Simulation summary

According to PET-OMat-S (machine-learned potential), hexagonal Nb4ZnSnC2 in P-6m2 has a conventional cell volume (Z = 1) of 123.6 Å³.

At the r2SCAN+rVV10 level, orthorhombic Sc2Ni2Si in Immm shows a conventional cell volume (Z = 2) of 151.4 Å³.

According to DFT (r2SCAN), monoclinic Ho4OsCu3 in Cm has a conventional cell volume of 334.1 Å³ and a number of atoms in the cell of 16.

According to DFT (r2SCAN), trigonal Mg3In2N in P-3m1 has a conventional cell volume of 117.8 Å³ and a number of atoms in the cell of 6.

According to DFT (r2SCAN), monoclinic Ag3PO4 in C2/c has a conventional cell volume of 442.9 Å³ and a number of atoms in the cell of 32.

According to DFT (PBEsol), orthorhombic Ag2S in Cmcm has a conventional cell volume (Z = 4) of 231.8 Å³ and a volume per atom of 19.31 Å³.

According to r2SCAN+rVV10, tetragonal Mn3AsPo2 in I4/mmm has a conventional cell volume of 673.9 Å³, a number of atoms in the cell of 24 and a volume per atom of 28.08 Å³.

According to r2SCAN+rVV10, trigonal Hg5Cd41Te in P3 has a conventional cell volume of 1050 Å³ and a number of atoms in the cell of 47.

According to r2SCAN+rVV10, triclinic K3As7 in P-1 has a conventional cell volume (20 atoms) of 632.2 Å³.

At the DFT (r2SCAN) level, In2AlN2 in R-3m shows a conventional cell volume (hexagonal axes, Z = 6) of 478.5 Å³.

At the rev-vdW-DF2 level, orthorhombic WTiMo2Te8 in Imm2 shows a conventional cell volume of 614.1 Å³ and a number of atoms in the cell of 24.

According to DFT (r2SCAN), γ-Sn3N4 has a conventional cell volume of 738.0 Å³, a number of formula units Z of 8 and a volume per atom of 13.18 Å³.

According to DFT (r2SCAN), CaAu2Sn2 in C2/m has a conventional cell volume of 244.6 Å³, a number of atoms in the cell of 10 and a volume per atom of 24.46 Å³.

At the DFT (PBEsol) level, ZrNb3 in Fm-3m shows a conventional cell volume of 294.5 Å³ and a number of formula units Z of 4.

At the PBE+D3 level, cubic USi3 in Pm-3m shows a conventional cell volume of 62.68 Å³, a number of atoms in the cell of 4 and a volume per atom of 15.67 Å³.

According to r2SCAN+rVV10, rhombohedral TlNbO3 in R3m has a conventional cell volume (hexagonal axes) of 204.5 Å³ and a number of atoms in the cell of 15.